Calculated properties

Calculations on O_N (next to 1 In and 3 Y) in Y3Al2InN6 [P31m] (16.7% O) with DFT-PBE (remark: doubtful: the moment doesn't fit the electron count, so bands are partly filled on this k-mesh) yield a total spin magnetic moment of the cell of 0.665 μB and a max. atomic spin moment ms of 0.277 μB.
Calculations on neutral Pb_i in CrPb2O5 [C2/m] (32-atom cell) with DFT-r2SCAN yield a total spin magnetic moment of the cell of 2 μB and a max. atomic spin moment ms of 0.689 μB.
With DFT-PBEsol, we obtain for neutral Vac_Nb in YNbO4 [P21] (24-atom cell) a total spin magnetic moment of the cell of 1 μB and a max. atomic spin moment ms of 0.492 μB.
Calculations on neutral Vac_Si (site 2 of 3) in ordered Ge0.25Si0.75O2 [Pmmm] (36-atom cell) with DFT-PBEsol (remark: doubtful: the moment doesn't fit the electron count, so bands are partly filled on this k-mesh) yield a total spin magnetic moment of the cell of 3.375 μB and a max. atomic spin moment ms of 0.377 μB.
With vdW-DF-cx, we obtain for a neutral Al interstitial in Al3InO6 [R3] (40-atom cell) (remark: doubtful) a total spin magnetic moment of the cell of 0.299 μB and a max. atomic spin moment ms of 0.031 μB.
Calculations on N_O (site 3 of 4) in Mg6ZnO7 [R-3m] (4.76% N) with PBE+D3(BJ) yield a total spin magnetic moment of the cell of 1 μB and a max. atomic spin moment ms of 0.577 μB.
Calculations on I substituting for Se in zinc-blende MgSe [F-43m] (12.5% I) with DFT-PBE (remark: doubtful) yield a total spin magnetic moment of the cell of 0.000 μB and a max. atomic spin moment ms of 0.000 μB.
With DFT-r2SCAN, we obtain for Ga_Zn in ordered Mg0.25Cd0.5Zn0.25S [P3m1] (1 in 4) (remark: doubtful: the moment doesn't fit the electron count, so bands are partly filled on this k-mesh) a total spin magnetic moment of the cell of 0.666 μB and a max. atomic spin moment ms of 0.188 μB.
With DFT-PBEsol, we obtain for neutral Vac_Ti in tetragonal perovskite BaTiO3 (40-atom cell) a total spin magnetic moment of the cell of 3.999 μB and a max. atomic spin moment ms of 0.472 μB.
With DFT-PBEsol, we obtain for neutral Ga_Se in a sheet of GaSe (36-atom cell) a total spin magnetic moment of the cell of 1 μB and a max. atomic spin moment ms of 0.121 μB.
With DFT-PBEsol, we obtain for Co substituting for Au in LiAuO2 [C2/c] (25% Co) a total spin magnetic moment of the cell of 2 μB and a max. atomic spin moment ms of 1.493 μB.
Calculations on Sb_Se (site 1 of 3) in Al2Se3 [Cc] (16.7% Sb) with WC (remark: doubtful) yield a total spin magnetic moment of the cell of 0.283 μB and a max. atomic spin moment ms of 0.073 μB.
With WC, we obtain for Ta_Ti in tetragonal SrTiO3 (1 in 8) (remark: doubtful) a total spin magnetic moment of the cell of 0.025 μB and a max. atomic spin moment ms of 0.004 μB.
Calculations on a neutral Ga vacancy (site 1 of 2) in Ga2Al3P4As [Cm] (30-atom cell) with DFT-PBEsol (remark: doubtful: the moment doesn't fit the electron count, so bands are partly filled on this k-mesh) yield a total spin magnetic moment of the cell of 1.369 μB and a max. atomic spin moment ms of 0.177 μB.
With DFT-PBE, we obtain for a neutral Cu vacancy (site 4 of 4) in InCu7O4 [P2/m] (24-atom cell) (remark: doubtful) a total spin magnetic moment of the cell of 0.001 μB and a max. atomic spin moment ms of 0.000 μB.
With DFT-PBEsol, we obtain for Sn_Mn in MgMn2O4 [Fddd] (1 in 8) a total spin magnetic moment of the cell of 3.088 μB and a max. atomic spin moment ms of 4.232 μB.